Within PET-OMat-S (machine-learned potential), the Sc-Zr-Pt compound Sc₂ZrPt₃ [Immm, orthorhombic] is found to have a cell volume of 229.2 Å³, a number of atoms in the cell of 12 and a volume per atom of 19.10 Å³.

ZrTa3Pt2Ge4 [P1] was studied in DFT (PBEsol), where its cell volume (Z = 1) equals 165.7 Å³.

InAlO₂ (indium aluminum oxide) [Pbca, orthorhombic] was studied in HSE06 hybrid DFT, where its cell volume equals 994.6 Å³ and its number of formula units Z equals 16.

Ti3AlC [Pm-3m] was studied in r2SCAN meta-GGA, where its cell volume equals 72.35 Å³, its number of formula units Z equals 1 and its volume per atom equals 14.47 Å³.